Calculated properties

r²SCAN gives Pt<sub>2</sub>AuZn<sub>5</sub> in I4/mmm a convex hull distance ΔE<sub>hull</sub> of 82 meV atom⁻¹, an E<sub>coh</sub> of 3.13 eV/atom, an electronic density of states at the Fermi level N(E<sub>F</sub>) of 0.29 per eV per atom, a bare linear specific-heat coefficient γ<sub>b</sub> of 5.44 mJ/(mol K²), a theoretical density of 12.97 g cm⁻³ and a formation enthalpy with spin-orbit coupling of -0.344 eV/atom.